According to PBE+D3(BJ), 2H-tin disulfide in P3̄m1 (ε_biax = +0.5% in the (0001) plane) has an ε⊥ (normal to the (0001) plane) of -0.405 %.